DFT results

* Mn₂YSi₂ (No. 139): r2SCAN meta-GGA mean on site force constant (Y) 132 N/m, mean on site force constant (Mn) 191 N/m, mean on site force constant (Si) 174 N/m
* ZnCoTiP₃O₁₂ (No. 161): r²SCAN+U mean on site force constant (Zn) 94 N/m, mean on site force constant (Co) 264 N/m, mean on site force constant (Ti) 404 N/m, mean on site force constant (P) 954 N/m, mean on site force constant (O) 342 N/m
* Sn₂Mg₃Ba (No. 12): r2SCAN meta-GGA mean on site force constant (Ba) 43 N/m, mean on site force constant (Mg) 57 N/m, mean on site force constant (Sn) 77 N/m
* MgY₂BaO₅ (No. 71): r2SCAN meta-GGA mean on site force constant (Ba) 89 N/m, mean on site force constant (Y) 246 N/m, mean on site force constant (Mg) 237 N/m, mean on site force constant (O) 156 N/m
* W₂NdKO₈ (No. 12): r2SCAN meta-GGA mean on site force constant (K) 48 N/m, mean on site force constant (Nd) 187 N/m, mean on site force constant (W) 806 N/m, mean on site force constant (O) 254 N/m
* SrBaSiO₄ (No. 19): r2SCAN meta-GGA mean on site force constant (Ba) 108 N/m, mean on site force constant (Sr) 114 N/m, mean on site force constant (Si) 739 N/m, mean on site force constant (O) 242 N/m
* Rb4K2Fe2O5 (C2/m): r²SCAN+U mean on site force constant (Rb) 38 N/m, mean on site force constant (K) 53 N/m, mean on site force constant (Fe) 245 N/m, mean on site force constant (O) 126 N/m
* A15 Nb3Pt (Pm-3n): r2SCAN meta-GGA mean on site force constant (Nb) 148 N/m, mean on site force constant (Pt) 125 N/m
* V₃AlO₉ (No. 15): r2SCAN meta-GGA mean on site force constant (Al) 255 N/m, mean on site force constant (V) 793 N/m, mean on site force constant (O) 276 N/m
* Na₂CS₃ (No. 15): r2SCAN meta-GGA mean on site force constant (Na) 29 N/m, mean on site force constant (C) 389 N/m, mean on site force constant (S) 177 N/m
* elpasolite AlNaRb₂F₆: r2SCAN meta-GGA mean on site force constant (Rb) 54 N/m, mean on site force constant (Na) 57 N/m, mean on site force constant (Al) 379 N/m, mean on site force constant (F) 116 N/m
* CdAg₂SiSe₂S₂ (No. 5): r2SCAN meta-GGA mean on site force constant (Ag) 47 N/m, mean on site force constant (Cd) 79 N/m, mean on site force constant (Si) 250 N/m, mean on site force constant (Se) 130 N/m, mean on site force constant (S) 147 N/m
* Ca2LaNbO6 (R3): r2SCAN meta-GGA mean on site force constant (Ca) 141 N/m, mean on site force constant (La) 202 N/m, mean on site force constant (Nb) 445 N/m, mean on site force constant (O) 163 N/m
* ScCoBa₃O₆ (No. 167): r²SCAN+U mean on site force constant (Ba) 120 N/m, mean on site force constant (Co) 388 N/m, mean on site force constant (Sc) 265 N/m, mean on site force constant (O) 151 N/m
* Ta2GaC MAX phase (P63/mmc): r2SCAN meta-GGA mean on site force constant (Ta) 290 N/m, mean on site force constant (Ga) 110 N/m, mean on site force constant (C) 291 N/m
* DyZnPO (R-3m): r2SCAN meta-GGA mean on site force constant (Dy) 189 N/m, mean on site force constant (Zn) 104 N/m, mean on site force constant (P) 165 N/m, mean on site force constant (O) 156 N/m